{"formula": "Ta-Ru compound Ta2Ru3", "sg": "#139", "xc": "DFT-r2SCAN", "wavelength of the dip in R(λ) [nm]": 470, "reflectivity at the dip wavelength [%]": 53}
{"formula": "Ti-Zn-Al compound TiZnAl", "sg": "#187", "xc": "DFT-r2SCAN", "wavelength of the dip in R(λ) [nm]": 480, "reflectivity at the dip wavelength [%]": 38}